Calculated properties

Formula & Symmetry & Method & Result \\
\hline
K2PdBr4 (dipotassium tetrabromopalladate) & P4/mmm, no. 123 & r2SCAN meta-GGA & electronic contribution to the dielectric constant 3.07 \\
Bi2IO4Y & P4/mmm, no. 123 & r2SCAN meta-GGA & electronic contribution to the dielectric constant 6.00 \\
Cs3F6Tl & Fm-3m, no. 225 & r2SCAN meta-GGA & electronic contribution to the dielectric constant 2.27; min. optical phonon freq. (Γ point) -81 1/cm; wavenumber of the highest vibrational mode at the Brillouin zone center with TO–LO splitting 478 1/cm \\
BeBrN3 & P2_1/c, no. 14 & r2SCAN meta-GGA & electronic contribution to the dielectric constant 2.97; min. optical phonon freq. (Γ point) 16 1/cm; wavenumber of the highest vibrational mode at the Brillouin zone center with TO–LO splitting 2429 1/cm; total width Δω of the hyperbolic spectral ranges 423 1/cm; frequency of the softest polar mode 191 1/cm \\
Li2TiO3 (lithium metatitanate) & Cmc2_1, no. 36 & r2SCAN meta-GGA & electronic contribution to the dielectric constant 3.24; min. optical phonon freq. (Γ point) 158 1/cm; wavenumber of the highest vibrational mode at the Brillouin zone center with TO–LO splitting 920 1/cm \\
B2O3 (diboron trioxide) & I-43d, no. 220 & r2SCAN meta-GGA & electronic contribution to the dielectric constant 2.93; min. optical phonon freq. 233 1/cm; wavenumber of the highest vibrational mode at the Brillouin zone center with TO–LO splitting 1416 1/cm; width of the negative-permittivity region between 770 and 1250 cm⁻¹ 210 1/cm \\
Ga2MgTe4 & I-4, no. 82 & r2SCAN meta-GGA & electronic contribution to the dielectric constant 7.73 \\
N2ThZn & R-3m, no. 166 & r2SCAN meta-GGA & electronic contribution to the dielectric constant 6.14 \\
CaLaN2Na & P3m1, no. 156 & r2SCAN meta-GGA & electronic contribution to the dielectric constant 6.38 \\
MgSnF6 (magnesium hexafluorostannate) & Fm-3m, no. 225 & r2SCAN meta-GGA & electronic contribution to the dielectric constant 1.88; min. optical phonon freq. (Γ point) -50 1/cm; wavenumber of the highest vibrational mode at the Brillouin zone center with TO–LO splitting 683 1/cm \\
Th2Te4O11Cl2 & P-1 & r2SCAN meta-GGA & electronic contribution to the dielectric constant 4.08 \\
In2NaSe4Tl & I422, no. 97 & r2SCAN meta-GGA & electronic contribution to the dielectric constant 7.42 \\
Na2Ti2Si2O9 & Pbcn & HSE06 hybrid DFT & electronic contribution to the dielectric constant 3.48; min. optical phonon freq. (Γ point) 72 1/cm; wavenumber of the highest vibrational mode at the Brillouin zone center with TO–LO splitting 1147 1/cm \\
Bi5CsS8 & C2/m, no. 12 & r2SCAN meta-GGA & electronic contribution to the dielectric constant 9.30 \\
LiTaWO6 & P-421m & r2SCAN meta-GGA & electronic contribution to the dielectric constant 4.61; min. optical phonon freq. (Γ point) 70 1/cm; wavenumber of the highest vibrational mode at the Brillouin zone center with TO–LO splitting 986 1/cm; average frequency of the IR-active modes 137 1/cm \\
alpha-BaO8P2Zr & C2/m, no. 12 & r2SCAN meta-GGA & electronic contribution to the dielectric constant 2.89; min. optical phonon freq. 43 1/cm; wavenumber of the highest vibrational mode at the Brillouin zone center with TO–LO splitting 1191 1/cm; largest principal refractive index 1.72; largest principal component of the Born dynamical charge on zirconium 5.81 e \\